Simulation summary

r²SCAN+rVV10 gives C11H17N5O5 (C2) a number of 2p electrons per carbon atom in filled states of 2.5, a C 2p-band center vs. VBM (occupied states) of -5.78 eV, a number of 1s electrons per hydrogen atom in filled states of 0.6, a H 1s-band center vs. VBM (occupied states) of -6.25 eV, a number of 2p electrons per oxygen atom in filled states of 4.7 and an O 2p-band center vs. VBM (occupied states) of -4.12 eV.

r²SCAN gives BaBOF<sub>3</sub> (#14) a number of 2p electrons per fluorine atom in filled states of 5.7 and a F 2p-band center vs. VBM (occupied states) of -2.62 eV.

r²SCAN+U gives NpUO<sub>5</sub> (#15) a number of 5f electrons per neptunium atom in filled states of 3.6, a Np 5f-band center vs. VBM (occupied states) of -1.94 eV, a number of 2p electrons per oxygen atom in filled states of 4.5 and an O 2p-band center vs. VBM (occupied states) of -3.43 eV.

r²SCAN gives SrPtIrO6 (P312) a number of 5d electrons per platinum atom in filled states of 7.5, a Pt 5d-band center vs. VBM (occupied states) of -4.04 eV, a number of 5d electrons per iridium atom in filled states of 6.2, an Ir 5d-band center vs. VBM (occupied states) of -4.78 eV, a number of 2p electrons per oxygen atom in filled states of 4.9 and an O 2p-band center vs. VBM (occupied states) of -3.66 eV.

r²SCAN+rVV10 gives CdKAsCl<sub>6</sub> (#149) a number of 3p electrons per potassium atom in filled states of 6.0, a K 3p-band center vs. VBM (occupied states) of -11.70 eV, a number of 4d electrons per cadmium atom in filled states of 10, a Cd 4d-band center vs. VBM (occupied states) of -6.95 eV, a number of 4s electrons per arsenic atom in filled states of 2.0 and an As 4s-band center vs. VBM (occupied states) of -8.86 eV.

r²SCAN gives anyuiite (Pb<sub>2</sub>Au) a number of 5d electrons per gold atom in filled states of 9.7, a DOS-weighted average of E − E<sub>F</sub> over occupied Au 5d states of -4.54 eV, a number of 6s electrons per lead atom in filled states of 1.8, a DOS-weighted average of E − E<sub>F</sub> over occupied Pb 6s states of -8.17 eV, a number of 6p electrons per lead atom in filled states of 2.3 and a DOS-weighted average of E − E<sub>F</sub> over occupied Pb 6p states of -2.96 eV.

r²SCAN predicts that NiNbAs (#62) has a number of 4d electrons per niobium atom in filled states of 4.4, a DOS-weighted average of E − E<sub>F</sub> over occupied Nb 4d states of -3.05 eV, a number of 3d electrons per nickel atom in filled states of 8.9, a DOS-weighted average of E − E<sub>F</sub> over occupied Ni 3d states of -2.55 eV, a number of 4s electrons per arsenic atom in filled states of 1.5 and a DOS-weighted average of E − E<sub>F</sub> over occupied As 4s states of -13.10 eV.

r²SCAN+rVV10 gives C<sub>4</sub>H<sub>8</sub>Cl<sub>2</sub>NpO<sub>3</sub> (#15) a number of 2p electrons per carbon atom in filled states of 2.9, a C 2p-band center vs. VBM (occupied states) of -4.17 eV, a number of 2p electrons per oxygen atom in filled states of 4.2, an O 2p-band center vs. VBM (occupied states) of -3.47 eV, a number of 3p electrons per chlorine atom in filled states of 5.3 and a Cl 3p-band center vs. VBM (occupied states) of -1.76 eV.

r²SCAN predicts that RuCsTeO<sub>6</sub> (#74) has a number of 5p electrons per tellurium atom in filled states of 1.2, a Te 5p-band center vs. VBM (occupied states) of -6.41 eV, a number of 2p electrons per oxygen atom in filled states of 4.9 and an O 2p-band center vs. VBM (occupied states) of -3.26 eV.

r²SCAN predicts that SnCuNiSc (#216) has a number of 5s electrons per tin atom in filled states of 1.4, a DOS-weighted average of E − E<sub>F</sub> over occupied Sn 5s states of -8.56 eV, a number of 5p electrons per tin atom in filled states of 3.4 and a DOS-weighted average of E − E<sub>F</sub> over occupied Sn 5p states of -3.67 eV.

r²SCAN gives CaRu2GaP (I4mm) a number of 4d electrons per ruthenium atom in filled states of 7.6, a DOS-weighted average of E − E<sub>F</sub> over occupied Ru 4d states of -2.29 eV, a number of 4s electrons per gallium atom in filled states of 1.2, a DOS-weighted average of E − E<sub>F</sub> over occupied Ga 4s states of -6.79 eV, a number of 4p electrons per gallium atom in filled states of 2.3 and a DOS-weighted average of E − E<sub>F</sub> over occupied Ga 4p states of -2.90 eV.

r²SCAN+rVV10 predicts that Mg<sub>2</sub>AgRb<sub>3</sub>Cl<sub>8</sub> (#164) has a number of 4p electrons per rubidium atom in filled states of 6.0, a Rb 4p-band center vs. VBM (occupied states) of -9.44 eV, a number of 4d electrons per silver atom in filled states of 9.9, an Ag 4d-band center vs. VBM (occupied states) of -1.37 eV, a number of 3p electrons per chlorine atom in filled states of 5.8 and a Cl 3p-band center vs. VBM (occupied states) of -1.96 eV.

r²SCAN+rVV10 gives RbInZrBr6 (P-31c) a number of 4p electrons per bromine atom in filled states of 5.4 and a Br 4p-band center vs. VBM (occupied states) of -2.30 eV.

r²SCAN+U gives Cu1 Er2 Ge4 O12 (P-1) a number of 5d electrons per erbium atom in filled states of 1.1, an Er 5d-band center vs. VBM (occupied states) of -2.85 eV, a number of 3d electrons per copper atom in filled states of 9.2, a Cu 3d-band center vs. VBM (occupied states) of -3.01 eV, a number of 4s electrons per germanium atom in filled states of 0.5 and a Ge 4s-band center vs. VBM (occupied states) of -7.39 eV.

r²SCAN predicts that V12Sn3Sb (Pmmm) has a number of 5s electrons per antimony atom in filled states of 1.5, a DOS-weighted average of E − E<sub>F</sub> over occupied Sb 5s states of -10.93 eV, a number of 5p electrons per antimony atom in filled states of 3.7 and a DOS-weighted average of E − E<sub>F</sub> over occupied Sb 5p states of -4.45 eV.

r²SCAN+rVV10 predicts that AuLaTe<sub>2</sub> (#113) has a number of 5d electrons per lanthanum atom in filled states of 2.0, a number of 4f electrons per lanthanum atom in filled states of 0.2, a La 4f-band center vs. VBM (occupied states) of -1.32 eV, a number of 5d electrons per gold atom in filled states of 9.8, an Au 5d-band center vs. VBM (occupied states) of -3.50 eV and a number of 5s electrons per tellurium atom in filled states of 1.7.

r²SCAN gives Au<sub>2</sub>Nb<sub>4</sub>CN (#164) a number of 4d electrons per niobium atom in filled states of 4.0, a DOS-weighted average of E − E<sub>F</sub> over occupied Nb 4d states of -3.13 eV, a number of 5d electrons per gold atom in filled states of 9.5, a DOS-weighted average of E − E<sub>F</sub> over occupied Au 5d states of -4.71 eV, a number of 2p electrons per carbon atom in filled states of 3.2 and a DOS-weighted average of E − E<sub>F</sub> over occupied C 2p states of -4.57 eV.

r²SCAN predicts that PtZr<sub>3</sub>O (#63) has a number of 4d electrons per zirconium atom in filled states of 2.9, a DOS-weighted average of E − E<sub>F</sub> over occupied Zr 4d states of -2.45 eV, a number of 5d electrons per platinum atom in filled states of 8.8, a DOS-weighted average of E − E<sub>F</sub> over occupied Pt 5d states of -4.27 eV, a number of 2p electrons per oxygen atom in filled states of 4.9 and a DOS-weighted average of E − E<sub>F</sub> over occupied O 2p states of -7.19 eV.

r²SCAN gives SnGaIn<sub>2</sub>Ba (#44) a number of 5p electrons per tin atom in filled states of 2.9 and a DOS-weighted average of E − E<sub>F</sub> over occupied Sn 5p states of -2.96 eV.

r²SCAN predicts that KTlB<sub>2</sub>H<sub>8</sub> (#166) has a number of 2p electrons per boron atom in filled states of 2.8, a B 2p-band center vs. VBM (occupied states) of -1.48 eV, a number of 1s electrons per hydrogen atom in filled states of 1.0 and a H 1s-band center vs. VBM (occupied states) of -2.72 eV.

r²SCAN gives ZnRu<sub>5</sub>Zr<sub>2</sub>Si<sub>2</sub> (#127) a number of 3p electrons per silicon atom in filled states of 2.7 and a DOS-weighted average of E − E<sub>F</sub> over occupied Si 3p states of -4.38 eV.

r²SCAN gives InLa<sub>2</sub>CaC (#123) a number of 5d electrons per lanthanum atom in filled states of 2.1, a number of 4f electrons per lanthanum atom in filled states of 0.2, a DOS-weighted average of E − E<sub>F</sub> over occupied La 4f states of -0.83 eV, a number of 5s electrons per indium atom in filled states of 1.3, a DOS-weighted average of E − E<sub>F</sub> over occupied In 5s states of -4.77 eV and a number of 5p electrons per indium atom in filled states of 2.6.

r²SCAN predicts that SnAu<sub>3</sub>Ag (#63) has a number of 4d electrons per silver atom in filled states of 9.9, a DOS-weighted average of E − E<sub>F</sub> over occupied Ag 4d states of -4.60 eV, a number of 5d electrons per gold atom in filled states of 9.7, a DOS-weighted average of E − E<sub>F</sub> over occupied Au 5d states of -4.54 eV, a number of 5s electrons per tin atom in filled states of 1.7 and a DOS-weighted average of E − E<sub>F</sub> over occupied Sn 5s states of -7.19 eV.

r²SCAN+rVV10 predicts that ScNdSb (#139) has a number of 5p electrons per antimony atom in filled states of 3.8 and a DOS-weighted average of E − E<sub>F</sub> over occupied Sb 5p states of -3.08 eV.